DFT results

Nb2Cu [P4/nmm] was studied in vdW-DF3-opt1, where its unit cell volume equals 94.51 Å³ and its number of formula units Z equals 2.

Co2Fe2Na3O8 [P2/m] was studied in r2SCAN+U, where its cell volume V equals 157.7 Å³ and its number of formula units Z equals 1.

Within DFT-LDA, CdO6Sn5 [Pmm2] is found to have a unit cell volume of 199.1 Å³, a number of atoms in the cell of 12 and a volume per atom of 16.59 Å³.

C15NSi16 [Cm] was studied in r2SCANh, where its unit cell volume equals 1318 Å³ and its number of atoms in the cell equals 128.

Within vdW-DF3-opt2, Bi3Na4 [Pmmm] is found to have a volume of the unit cell of 394.2 Å³ and a number of atoms in the cell of 14.

Mg4MnO5 [I4/mmm] was studied in GGA-PBEsol, where its unit cell volume (Z = 2) equals 191.9 Å³.

Tl3Cl2I [P-6m2] was studied in GGA-PBE, where its volume of the unit cell (Z = 1) equals 226.9 Å³.

Within DFT-LDA, C2SiTi [P3m1] is found to have a conventional cell volume (Z = 1) of 44.97 Å³.

Within r2SCAN meta-GGA, Cr7S6SbSe2Zn2 [P-31m] is found to have a unit cell volume of 315.9 Å³ and a number of atoms in the cell of 18.

Within PBE+U, Cu2CrGeO5 [P4/nmm] is found to have a conventional cell volume (Z = 2) of 204.3 Å³.

GdMnO6Sb [P312] was studied in r2SCAN+U, where its volume of the conventional unit cell equals 111.6 Å³ and its number of formula units Z equals 1.

AsBrCdSe2 [C2/m] was studied in r2SCAN+rVV10, where its volume of the unit cell (20 atoms) equals 515.4 Å³.

Within DFT-LDA, CoNi3Si8 [R-3m] is found to have a cell volume (hexagonal axes) of 448.4 Å³ and a number of formula units Z of 3.

AgBa2NaP2 [P-6m2] was studied in r2SCAN+rVV10, where its volume of the conventional unit cell equals 160.7 Å³ and its number of atoms in the cell equals 6.

Within GGA-PBEsol, C3Hf4N [P4/mmm] is found to have a unit cell volume of 96.29 Å³ and a number of atoms in the cell of 8.

Within r2SCAN meta-GGA, B2BaBe2O6 [Fddd] is found to have a unit cell volume of 959.2 Å³ and a number of atoms in the cell of 88.

At2Cd [I-42d] was studied in r2SCAN meta-GGA, where its unit cell volume (Z = 4) equals 557.5 Å³ and its volume per atom equals 46.46 Å³.

Within SCAN, SrCuSb [P-6m2] is found to have a volume of the conventional unit cell of 77.67 Å³ and a number of formula units Z of 1.

Within GGA-PBE, ordered Sn0.75Ge0.25O2 [C2/m] is found to have a unit cell volume (24 atoms) of 284.7 Å³.

Within GGA-PBEsol, fluorite-type AuIn2 is found to have a unit-cell volume (Z = 4) of 278.7 Å³.

Within DFT-LDA, AgBr2Cl2Cu [C2] (remark: not the ground state; doubtful) is found to have a unit cell volume of 523.3 Å³ and a number of atoms in the cell of 24.

CaFNSr [R3m] was studied in r2SCAN meta-GGA, where its unit cell volume (hexagonal axes, Z = 3) equals 205.2 Å³.

Within HSEsol, Li2Se4SiZn [Pmn21] is found to have a unit cell volume of 353.8 Å³, a number of formula units Z of 2 and a volume per atom of 22.11 Å³.

Within r2SCAN+rVV10, AsSSbSe2 [P21/c] is found to have a unit-cell volume of 536.6 Å³ and a number of formula units Z of 4.